Calculated properties

- hafnium dioxide (HfO2) (Pca21), nearest-neighbor La(Hf)–Sc(Hf) pair: r²SCAN (remark: the host may rearrange around La_Hf–Sc_Hf(+2); the host may rearrange around La_Hf(+1); the host may rearrange around Sc_Hf(+1)) E_bind ((La(Hf)-Sc(Hf))^+2 formed from La(Hf)^+1 + Sc(Hf)^+1, > 0 is attractive) 0.53 eV
- cubic AlP (111)A/cubic GaP (111)B, coincidence cell 3: r2SCAN+rVV10 (remark: not checked against measurements) valence band step from the substrate to the film -0.60 eV, conduction band step from the substrate to the film -0.49 eV; vs experiment: the interface of AlP with GaP (zincblende): valence band offset = 0.55 eV (GaP's edge is the higher)
- Mn(OH)Cl (Pnma), (100)-oriented surface, Cl (out of OHCl) termination above Mn, OH (out of OHCl), OHCl, Mn, Mn, OHCl and OHCl, from the bulk band edges: HSE conduction band minimum below the vacuum level 3.23 eV
- LiGaCl3 (Pnma): r²SCAN hole effective mass along a 1.6 mₑ, c-axis hole effective mass 6.9 mₑ, m*h,b 14 mₑ